Simulation summary

We ran r²SCAN + spin-orbit coupling on CoTaTe2 (P3m1) (remark: The undoped crystal's own electrons and holes change the coefficient by 10 μV/K or more up to 10¹⁹ per cm³ at 600 K and up to 10²⁰ at 900 K, and the second set's often at heavier doping and lower temperature too. Those values hang on the gap, and on giving electrons and holes the same relaxation time. r2SCAN usually makes a gap too narrow. HSE06 gives these bands a gap of 0.70 eV) and found that its Seebeck coefficient α at 300 K without doping is -108 uV/K, its Seebeck coefficient α at 600 K without doping is 2 uV/K and its Seebeck coefficient α at 900 K without doping is 21 uV/K.
When BaPdTe (I4_1md) is calculated with r²SCAN + spin-orbit coupling (remark: The undoped crystal's own electrons and holes change the coefficient by 10 μV/K or more up to 10¹⁸ per cm³ at 600 K and up to 10¹⁹ at 900 K, and the second set's often at heavier doping and lower temperature too. Those values hang on the gap, and on giving electrons and holes the same relaxation time. r2SCAN usually makes a gap too narrow. HSE06 gives these bands a gap of 1.08 eV), the S_a (undoped, 600 K) is -39 uV/K, the S_a (undoped, 900 K) is 31 uV/K, the Seebeck coefficient along c at zero doping and T = 600 K is 453 uV/K and the Seebeck coefficient along c at zero doping and T = 900 K is 295 uV/K.
We ran r²SCAN + spin-orbit coupling on Ag5(PO4)Te (P4/nmm) (remark: The undoped crystal's own electrons and holes change the coefficient by 10 μV/K or more up to 10¹⁹ per cm³ at 900 K, and the second set's often at heavier doping and lower temperature too. Those values hang on the gap, and on giving electrons and holes the same relaxation time. r2SCAN usually makes a gap too narrow. HSE06 gives these bands a gap of 1.37 eV) and found that its S_a (undoped, 600 K) is 104 uV/K, its S_a (undoped, 900 K) is 116 uV/K, its Seebeck coefficient along c at zero doping and T = 600 K is -527 uV/K and its Seebeck coefficient along c at zero doping and T = 900 K is -401 uV/K.
When Ag2GeTe3 (Cc) is calculated with r²SCAN + spin-orbit coupling (remark: The undoped crystal's own electrons and holes change the coefficient by 10 μV/K or more up to 10¹⁹ per cm³ at 300 K, up to 10¹⁹ at 600 K and up to 10²⁰ at 900 K, and the second set's often at heavier doping and lower temperature too. Those values, of which some even have their sign reversed, hang on the gap, and on giving electrons and holes the same relaxation time. r2SCAN usually makes a gap too narrow. HSE06 gives these bands a gap of 0.27 eV), the undoped Seebeck coefficient along the best-conducting direction at 300 K is -61 uV/K, the undoped Seebeck coefficient along the best-conducting direction at 600 K is -10 uV/K, the undoped Seebeck coefficient along the best-conducting direction at 900 K is -1 uV/K, the 300 K undoped thermopower along the axis of second-highest σ is -86 uV/K, the 600 K undoped thermopower along the axis of second-highest σ is -130 uV/K and the 900 K undoped thermopower along the axis of second-highest σ is -73 uV/K.
When Sr4Bi2O (I4mm) is calculated with HSE06 + spin-orbit coupling, the Seebeck coefficient α at 600 K without doping is -53 uV/K and the Seebeck coefficient α at 900 K without doping is -33 uV/K.
We ran r²SCAN + spin-orbit coupling on Hg3ZnS4 (P-43m) (remark: The undoped crystal's own electrons and holes change the coefficient by 10 μV/K or more up to 10¹⁹ per cm³ at 600 K and up to 10¹⁹ at 900 K, and the second set's often at heavier doping and lower temperature too. Those values, of which some even have their sign reversed, hang on the gap, and on giving electrons and holes the same relaxation time. r2SCAN usually makes a gap too narrow. HSE06 gives these bands a gap of 1.04 eV) and found that its Seebeck coefficient α at 300 K without doping is -544 uV/K, its Seebeck coefficient α at 600 K without doping is -243 uV/K and its Seebeck coefficient α at 900 K without doping is -151 uV/K.
When Fe(C4H4N8)(SCN)2·2H2O (P-1) is calculated with r²SCAN + spin-orbit coupling (remark: The undoped crystal's own electrons and holes change the coefficient by 10 μV/K or more up to 10¹⁹ per cm³ at 600 K and up to 10²⁰ at 900 K, and the second set's often at heavier doping and lower temperature too. Those values hang on the gap, and on giving electrons and holes the same relaxation time. r2SCAN usually makes a gap too narrow; The holes are so heavy that they may hop rather than move in bands, which the calculation assumes), the undoped Seebeck coefficient along the best-conducting direction at 600 K is 286 uV/K, the undoped Seebeck coefficient along the best-conducting direction at 900 K is 135 uV/K, the 600 K undoped thermopower along the axis of second-highest σ is -279 uV/K, the 900 K undoped thermopower along the axis of second-highest σ is -120 uV/K, the Seebeck coefficient S of the undoped material at 600 K along the principal axis of lowest conductivity is -330 uV/K and the Seebeck coefficient S of the undoped material at 900 K along the principal axis of lowest conductivity is -185 uV/K.
We ran r²SCAN + spin-orbit coupling on CuZn2AlTe4 (I-42m) and found that its Seebeck coefficient α at 900 K without doping is -433 uV/K.
We ran HSE06 + spin-orbit coupling on BaAuScSe3 (P2_1/m) and found that its Seebeck coefficient α at 600 K without doping is -82 uV/K and its Seebeck coefficient α at 900 K without doping is -100 uV/K.
We ran r²SCAN + spin-orbit coupling on Ca3As2P (P-62m) (remark: The undoped crystal's own electrons and holes change the coefficient by 10 μV/K or more up to 10¹⁹ per cm³ at 300 K, up to 10²⁰ at 600 K and up to 10²⁰ at 900 K, and the second set's often at heavier doping and lower temperature too. Those values, of which some even have their sign reversed, hang on the gap, and on giving electrons and holes the same relaxation time. r2SCAN usually makes a gap too narrow. HSE06 gives these bands a gap of 0.37 eV) and found that its S_a (undoped, 300 K) is 216 uV/K, its S_a (undoped, 600 K) is 211 uV/K, its S_a (undoped, 900 K) is 219 uV/K, its Seebeck coefficient along c at zero doping and T = 300 K is -285 uV/K, its Seebeck coefficient along c at zero doping and T = 600 K is -247 uV/K and its Seebeck coefficient along c at zero doping and T = 900 K is -225 uV/K.
When CsMo3S3 (P6_3/m) is calculated with r²SCAN + spin-orbit coupling (remark: The undoped crystal's own electrons and holes change the coefficient by 10 μV/K or more up to 10²⁰ per cm³ at 300 K, up to 10²⁰ at 600 K and up to 10²⁰ at 900 K, and the second set's often at heavier doping and lower temperature too. Those values, of which some even have their sign reversed, hang on the gap, and on giving electrons and holes the same relaxation time. r2SCAN usually makes a gap too narrow. HSE06 gives these bands a gap of 0.02 eV), the Seebeck coefficient α at 300 K without doping is -1 uV/K, the Seebeck coefficient α at 600 K without doping is -2 uV/K and the Seebeck coefficient α at 900 K without doping is -3 uV/K.
When BaAg2SiTe3S (Cm) is calculated with r²SCAN + spin-orbit coupling (remark: The undoped crystal's own electrons and holes change the coefficient by 10 μV/K or more up to 10¹⁸ per cm³ at 900 K, and the second set's often at heavier doping and lower temperature too. Those values hang on the gap, and on giving electrons and holes the same relaxation time. r2SCAN usually makes a gap too narrow. HSE06 gives these bands a gap of 1.28 eV), the Seebeck coefficient α at 600 K without doping is -6 uV/K and the Seebeck coefficient α at 900 K without doping is -32 uV/K.
When LaPdScSe3 (P21/m) is calculated with r²SCAN + spin-orbit coupling (remark: The undoped crystal's own electrons and holes change the coefficient by 10 μV/K or more up to 10²⁰ per cm³ at 300 K, up to 10²⁰ at 600 K and up to 10²⁰ at 900 K, and the second set's often at heavier doping and lower temperature too. Those values, of which some even have their sign reversed, hang on the overlap, and on giving electrons and holes the same relaxation time. r2SCAN can close a real gap. HSE06 gives these bands a gap of 0.21 eV), the Seebeck coefficient S of the undoped material at 300 K along the principal axis of lowest conductivity is -5 uV/K, the Seebeck coefficient S of the undoped material at 600 K along the principal axis of lowest conductivity is -31 uV/K and the Seebeck coefficient S of the undoped material at 900 K along the principal axis of lowest conductivity is -29 uV/K.
We ran HSE06 + spin-orbit coupling on Ag2MgSnSe4 (I-4) and found that its Seebeck coefficient α at 900 K without doping is -526 uV/K.
We ran r²SCAN + spin-orbit coupling on Cu2CdSiSe2S2 (Fmm2) (remark: The undoped crystal's own electrons and holes change the coefficient by 10 μV/K or more up to 10¹⁸ per cm³ at 900 K, and the second set's often at heavier doping and lower temperature too. Those values hang on the gap, and on giving electrons and holes the same relaxation time. r2SCAN usually makes a gap too narrow. HSE06 gives these bands a gap of 1.86 eV) and found that its S_a (undoped, 600 K) is -580 uV/K, its S_a (undoped, 900 K) is -384 uV/K, its thermopower S (undoped, b direction, 600 K) is -672 uV/K, its thermopower S (undoped, b direction, 900 K) is -434 uV/K, its Seebeck coefficient along c at zero doping and T = 600 K is -672 uV/K and its Seebeck coefficient along c at zero doping and T = 900 K is -452 uV/K.
We ran HSE06 on Li3DySb2 (P-3m1) and found that its Seebeck coefficient α at 300 K without doping is 5 uV/K, its Seebeck coefficient α at 600 K without doping is -7 uV/K and its Seebeck coefficient α at 900 K without doping is -12 uV/K.
We ran HSE06 + spin-orbit coupling on ZnInGaTe4 (I-4) and found that its S_a (undoped, 900 K) is -386 uV/K and its Seebeck coefficient along c at zero doping and T = 900 K is -109 uV/K.
When In5As3Se3 (Pmm2) is calculated with HSE06 + spin-orbit coupling, the S_a (undoped, 600 K) is -415 uV/K, the S_a (undoped, 900 K) is -269 uV/K, the thermopower S (undoped, b direction, 600 K) is -745 uV/K, the thermopower S (undoped, b direction, 900 K) is -508 uV/K, the Seebeck coefficient along c at zero doping and T = 600 K is -666 uV/K and the Seebeck coefficient along c at zero doping and T = 900 K is -455 uV/K.
We ran r²SCAN + spin-orbit coupling on Sr3SnSe4 (P4/mmm) (remark: The undoped crystal's own electrons and holes change the coefficient by 10 μV/K or more up to 10¹⁸ per cm³ at 900 K, and the second set's often at heavier doping and lower temperature too. Those values hang on the gap, and on giving electrons and holes the same relaxation time. r2SCAN usually makes a gap too narrow. HSE06 gives these bands a gap of 0.96 eV) and found that its Seebeck coefficient α at 600 K without doping is 37 uV/K and its Seebeck coefficient α at 900 K without doping is 17 uV/K.
We ran HSE06 + spin-orbit coupling on AuF (P2_1/m) and found that its undoped Seebeck coefficient along the best-conducting direction at 300 K is 442 uV/K, its undoped Seebeck coefficient along the best-conducting direction at 600 K is 281 uV/K, its undoped Seebeck coefficient along the best-conducting direction at 900 K is 218 uV/K, its 300 K undoped thermopower along the axis of second-highest σ is 90 uV/K, its 600 K undoped thermopower along the axis of second-highest σ is 39 uV/K and its 900 K undoped thermopower along the axis of second-highest σ is 18 uV/K.
When InGeSe3 (P-31m) is calculated with r²SCAN + spin-orbit coupling (remark: The undoped crystal's own electrons and holes change the coefficient by 10 μV/K or more up to 10¹⁸ per cm³ at 900 K, and the second set's often at heavier doping and lower temperature too. Those values hang on the gap, and on giving electrons and holes the same relaxation time. r2SCAN usually makes a gap too narrow. HSE06 gives these bands a gap of 1.38 eV), the Seebeck coefficient α at 600 K without doping is -599 uV/K and the Seebeck coefficient α at 900 K without doping is -401 uV/K.
We ran r²SCAN + spin-orbit coupling on BaCa2Te3 (P-3m1) and found that its Seebeck coefficient α at 900 K without doping is -250 uV/K.
We ran r²SCAN + spin-orbit coupling on ordered CdSn0.5Si0.5P2 (I-4) and found that its Seebeck coefficient α at 900 K without doping is -390 uV/K.
When InSbS (Cm) is calculated with r²SCAN + spin-orbit coupling (remark: The undoped crystal's own electrons and holes change the coefficient by 10 μV/K or more up to 10¹⁸ per cm³ at 900 K, and the second set's often at heavier doping and lower temperature too. Those values hang on the gap, and on giving electrons and holes the same relaxation time. r2SCAN usually makes a gap too narrow. HSE06 gives these bands a gap of 1.22 eV), the Seebeck coefficient α at 600 K without doping is -282 uV/K and the Seebeck coefficient α at 900 K without doping is -201 uV/K.